{"formula": "cubic ordered Cs0.5Rb0.5AlCl3", "sg": "No. 216", "xc": "r2SCAN", "volume of the conventional unit cell [Å³]": 1138, "number of atoms in the cell": 40}
{"formula": "eta-Sn4Au", "sg": "No. 68", "xc": "rev-vdW-DF2", "volume of the conventional unit cell (20 atoms) [Å³]": 516.6, "volume per atom [Å³]": 25.83}
{"formula": "tetragonal In2Cs2ClF5", "sg": "No. 107", "xc": "r2SCAN+rVV10", "volume of the conventional unit cell [Å³]": 449.2, "number of formula units Z": 2, "volume per atom [Å³]": 22.46}
{"formula": "rhombohedral Ga2Cu3Li3", "sg": "No. 160", "xc": "r2SCAN", "volume of the conventional unit cell (hexagonal axes) [Å³]": 304.1, "number of atoms in the cell": 24}
{"formula": "hexagonal Ni9Co2Fe3P7", "sg": "No. 174", "xc": "PBEsol", "volume of the conventional unit cell (Z = 1) [Å³]": 227.2}
{"formula": "trigonal Na5RbP2", "sg": "No. 156", "xc": "HSE06", "volume of the conventional unit cell [Å³]": 215.9, "number of formula units Z": 1}
{"formula": "tetragonal Ga4NAs2Sb", "sg": "No. 82", "xc": "PBEsol", "volume of the conventional unit cell (Z = 2) [Å³]": 327.3}
{"formula": "tetragonal In2S3 (indium sulfide)", "sg": "No. 109", "xc": "SCAN+rVV10", "volume of the conventional unit cell (Z = 4) [Å³]": 593.8, "volume per atom [Å³]": 29.69}